Computed values

PET-OMat-S (machine-learned potential) predicts that monoclinic In2Al3As2Sb3 in Cm has a unit cell volume of 590.6 Å³, a number of atoms in the cell of 20 and a volume per atom of 29.53 Å³. PET-MAD-S 1.6 (machine-learned potential) gives rhombohedral SrTaN2 in R-3m a cell volume (hexagonal axes) of 159.3 Å³ and a number of atoms in the cell of 12. HISS predicts that Ir4SiGe in Pmn21 has a unit cell volume of 161.9 Å³ and a number of atoms in the cell of 12. MACE-MPA-0 (machine-learned potential) predicts that monoclinic Hf5NbC6 in C2/m has a volume of the conventional unit cell of 296.7 Å³, a number of atoms in the cell of 24 and a volume per atom of 12.36 Å³.